Q: What does r2SCAN+rVV10 give for Sn3In (I4/mmm, tetragonal) (remark: doubtful: it includes the strain energy of another functional's geometry)?
A: The mixing energy relative to In and Sn in the I4/mmm structure is 1.330 meV per atom.